{"formula": "BaSrTeSe", "sg": "R3m", "xc": "r²SCAN+rVV10", "one-dimensional rms displacement of Ba atoms at 298 K [Å]": 0.106, "one-dimensional rms displacement of Sr atoms at 298 K [Å]": 0.107, "one-dimensional rms displacement of Te atoms at 298 K [Å]": 0.105, "one-dimensional rms displacement of Se atoms at 298 K [Å]": 0.106}
{"formula": "K2PdF6 (potassium hexafluoropalladate(IV))", "sg": "P-3m1", "xc": "r2SCAN meta-GGA", "one-dimensional rms displacement of K atoms at 298 K [Å]": 0.138, "one-dimensional rms displacement of Pd atoms at 298 K [Å]": 0.103, "one-dimensional rms displacement of F atoms at 298 K [Å]": 0.142}
{"formula": "CsPO2N2H4", "sg": "P4_32_12", "xc": "r2SCAN meta-GGA", "one-dimensional rms displacement of Cs atoms at 298 K [Å]": 0.147, "one-dimensional rms displacement of P atoms at 298 K [Å]": 0.121, "one-dimensional rms displacement of O atoms at 298 K [Å]": 0.150, "one-dimensional rms displacement of N atoms at 298 K [Å]": 0.148, "one-dimensional rms displacement of H atoms at 298 K [Å]": 0.193}
{"formula": "CuMgZn2Se4", "sg": "I-42m", "xc": "r2SCAN meta-GGA", "one-dimensional rms displacement of Cu atoms at 298 K [Å]": 0.123, "one-dimensional rms displacement of Mg atoms at 298 K [Å]": 0.126, "one-dimensional rms displacement of Zn atoms at 298 K [Å]": 0.123, "one-dimensional rms displacement of Se atoms at 298 K [Å]": 0.110}